DFT results

Task: estimate the DFT (PBEsol) result for the (100) face of Ba1 Cu2 Sb2 (P4/nmm, tetragonal) (film thickness 9.3 Å).
Answer: specific surface energy 0.7 J m-2